DFT results

formula; space group; functional; HSE06 Fermi surface complexity factor for electrons; effective mass m* of electrons along the axis of smallest mass from the HSE06 hybrid functional [m₀]; largest principal electron effective mass (HSE06) [m₀]; HSE06 minimum direct CB1–CB2 splitting near the CBM [eV]; assured n-type complexity factor calculated with the HSE06 hybrid functional; assured conduction-band density of states effective mass at the HSE06 level [m₀]
Ruddlesden-Popper Ba₂SnO₄; -; HSE06 hybrid DFT; 1; 0.38; 0.40; 1.28; 1; 0.38
ZnSc2O4; Fd-3m; HSE06 hybrid DFT; 1; 0.46; 0.46; 0.67; 1; 0.45